DFT results

Within r²SCAN, C15 TiFe2 is found to have a net magnetic moment μ of 1.1 Bohr magnetons per atom.

Within r²SCAN, La2MnN3 (lanthanum manganese nitride) in Immm, No. 71 is found to have a net magnetic moment μ of 0.0 Bohr magnetons per atom.

Within r²SCAN+U, Ca5V3O12 (calcium vanadium oxide) in Pnma, No. 62 is found to have a net magnetic moment μ of 0.1 Bohr magnetons per atom.

Within HSE, RuCu4Au4 in I4/mmm is found to have a net magnetic moment μ of 0.2 Bohr magnetons per atom.

Within r²SCAN, RbAgCuF6 (rubidium silver copper fluoride) in C2, No. 5 is found to have a net magnetic moment μ of 0.0 Bohr magnetons per atom.

Within r²SCAN, NiTiTeO6 in P42nm is found to have a net magnetic moment μ of 0.0 Bohr magnetons per atom.

Within r²SCAN+U, TlMn(BO3)2 in P-1, No. 2 is found to have a net magnetic moment μ of 0.0 Bohr magnetons per atom.

Within r²SCAN, IrTeSe in Pnma, No. 62 is found to have a net magnetic moment μ of 0.0 Bohr magnetons per atom.

Within r²SCAN, Ga5Si in P4/mmm is found to have a net magnetic moment μ of 0.0 Bohr magnetons per atom.

Within r²SCAN, Ti3Zn2O in P4132 (remark: the magnetic order is undecided) is found to have a net magnetic moment μ of 0.3 Bohr magnetons per atom.

Within r²SCAN, Co2MnSi in Cmcm is found to have a net magnetic moment μ of 1.2 Bohr magnetons per atom. In experiments on Co2MnSi (phase not stated), the saturation moment per atom is 1.25 μB (low temperature compared to Tc, SQUID magnetometry).

Within r²SCAN, LaFe2Al3 intermetallic in P6/mmm, No. 191 is found to have a net magnetic moment μ of 0.9 Bohr magnetons per atom.